Calculated properties

Compound & Space group & Theory & Result \\
\hline
Ti$_5$Sb$_3$ & P6$_3$/mcm, No. 193 & r2SCAN meta-GGA & energy above the convex hull 18 meV/atom; E$_{coh}$ 4.43 eV atom⁻¹; D(E$_F$) 0.69 per eV per atom; Sommerfeld constant without mass enhancement 12.96 mJ/(mol K²); density 6.61 g/cc; DFT+SOC formation energy -0.542 eV atom⁻¹ \\
LuFe$_2$ & P6$_3$/mmc, No. 194 & r2SCAN meta-GGA & energy above the convex hull 20 meV/atom; E$_{coh}$ 4.60 eV atom⁻¹; D(E$_F$) 0.97 per eV per atom; Sommerfeld constant without mass enhancement 6.87 mJ/(mol K²); density 10.06 g/cc \\